MgCd7Te8 (Fmm2), neutral vacant tellurium site (site 4 of 4), 32-atom cell, from the pure elements
functional: r²SCAN+rVV10
formation energy: 2.99 eV

Cd2Hg3Se2Te3 (Cm), neutral vacant tellurium site (next to 4 Cd), 30-atom cell, from the pure elements
functional: PET-OMat-S (machine-learned potential)
formation energy: 2.28 eV

Y3Ag2Al7 (R-3m), neutral vacant yttrium site, site 6c at 0 0 0.14, Y-rich
functional: DFT-r2SCAN
formation energy: 3.04 eV

La3PtSi3 (P-1), neutral vacant silicon site (next to 2 Si), 28-atom cell, from the pure elements
functional: PET-MAD-S 1.6 (machine-learned potential)
formation energy: 1.93 eV

Co5NiSe8 (I-4m2), neutral interstitial nickel, 28-atom cell, from the pure elements
functional: DFT (LDA)
remark: doubtful: it includes the strain energy of another functional's geometry
formation energy: 0.06 eV

Pb7SeTe6 (P-1), neutral Pb vacancy (site 1 of 4), 28-atom cell, from the pure elements
functional: DFT-HSE06
remark: doubtful: it includes the strain energy of another functional's geometry
formation energy: 2.52 eV

TaNbW4Mo2 (P-4m2), neutral boron at an interstitial site, 32-atom cell, from the pure elements
functional: PET-OMAD-S (machine-learned potential)
formation energy: 1.67 eV

YCu6Ge2 (P4/mmm), neutral vacant yttrium site, 36-atom cell, from the pure elements
functional: PET-MAD-S 1.6 (machine-learned potential)
formation energy: 4.03 eV

Ca2Ag4ZnAl3 (P-4m2), neutral vacant silver site (site 3 of 3), 30-atom cell, from the pure elements
functional: SevenNet-l3i5 (machine-learned potential)
formation energy: 0.86 eV

Ta3Ru8Sn5 (Cmmm), neutral vacant ruthenium site, Ru-rich
functional: DFT-r2SCAN
formation energy: 0.55 eV

vacancy-ordered double perovskite thallium zirconium chloride, neutral vacant zirconium site, Zr-rich
functional: r²SCAN+rVV10
formation energy: 12.03 eV

Sc7As2Te2 (Imm2), neutral vacant tellurium site (8-fold site), 33-atom cell, from the pure elements
functional: DFT-r2SCAN
formation energy: 3.97 eV